compound  space group  functional  non-SOC r2SCAN band gap [eV]
wulfenite (PbMoO4)  I41/a  r²SCAN  2.99
RbNaSnO3  C2/c  r²SCAN  2.71
C6H18CaN2O7  C2/c, no. 15  r²SCAN  5.24
Li5NpO6  C2/m, no. 12  r²SCAN  1.19